According to DFT-HSE06, CsRb2ScCl6 (P21/c) has a computed direct band gap of 5.77 eV and a computed electronic band gap Eg with SOC included of 5.67 eV.